Q: What does DFT-r2SCAN give for TiRb₂Cl₄Br₂ (space group I4/mmm, #139)?
A: The cell volume V is 532.8 Å³, the number of formula units Z is 2 and the volume per atom is 29.60 Å³.

Q: What does DFT-r2SCAN give for MgCaTe₂ (space group Cmcm, #63)?
A: The cell volume V (16 atoms) is 514.7 Å³.

Task: estimate the DFT-PBEsol result for GaInZn₃O₆ (space group R3m, #160).
Answer: cell volume V (hexagonal axes, 33 atoms) 389.5 Å³

Task: estimate the DFT-PBEsol result for PdTeSe (space group P3m1, #156).
Answer: cell volume V 64.13 Å³ and number of atoms in the cell 3

Q: What does DFT-HSE06 give for Zn2GeO4 (space group P4122)?
A: The cell volume V (Z = 4) is 291.8 Å³.

Task: estimate the PBE+U result for Mn₃GdSr₂O₇ (space group Pmmm, #47).
Answer: cell volume V 182.3 Å³ and number of atoms in the cell 13

Q: What does DFT-r2SCAN give for zinc-blende MgSe?
A: The cell volume V is 209.4 Å³, the number of atoms in the cell is 8 and the volume per atom is 26.18 Å³.

Q: What does SevenNet-0 (machine-learned potential) give for Pb₂TiO₆ (space group P-31m, #162)?
A: The cell volume V (9 atoms) is 113.8 Å³.

Q: What does PET-OMat-S (machine-learned potential) give for Pb₃BeS₂Te₂ (space group R3m, #160)?
A: The cell volume V (hexagonal axes, Z = 3) is 817.1 Å³.

Q: What does r2SCAN+rVV10 give for TcAgF₇ (space group P1, #1)?
A: The cell volume V (9 atoms) is 110.8 Å³.

Q: What does r2SCAN+rVV10 give for Sn₂Ge₅Te₂I₁₀ (space group P-3m1, #164)?
A: The cell volume V is 669.9 Å³ and the number of atoms in the cell is 19.

Task: estimate the DFT-HSE06 result for Ag4HgGe2S7 (space group Cc).
Answer: cell volume V 1291 Å³ and number of formula units Z 4